PET-OMat-S (machine-learned potential) predicts that Ga4P3As in Amm2 has a cell volume V of 345.0 Å³, a number of formula units Z of 2 and a volume per atom of 21.56 Å³.

PBE+D3 predicts that double perovskite Cs₂CuInBr₆ has a cell volume (Z = 4) of 1297 Å³ and a volume per atom of 32.43 Å³.

MACE-MPA-0 (machine-learned potential) gives Ta₂Mo₄C₃N₃ in P3m1 a unit cell volume of 125.2 Å³ and a number of atoms in the cell of 12.

DFT (r2SCAN) gives Na₃Sr₂IrO₆ in C2/m a volume of the unit cell (Z = 2) of 335.0 Å³ and a volume per atom of 13.96 Å³.

DFT (r2SCAN) gives AgCo₂CrSe₄ in C2/m a volume of the unit cell (16 atoms) of 354.7 Å³ and a volume per atom of 22.17 Å³.

OFR2 predicts that HfMo₂Si₂C₅ in P3m1 has a unit-cell volume of 124.3 Å³, a number of formula units Z of 1 and a volume per atom of 12.43 Å³.

r2SCAN+D3 gives ordered Hf₀.₅Zr₀.₅S₃ in Pm a volume of the unit cell of 164.8 Å³, a number of atoms in the cell of 8 and a volume per atom of 20.60 Å³.

hybrid DFT (HSE06) predicts that Na₃WO₃F₃ in R3 has a unit cell volume (hexagonal axes, 30 atoms) of 404.8 Å³ and a volume per atom of 13.49 Å³.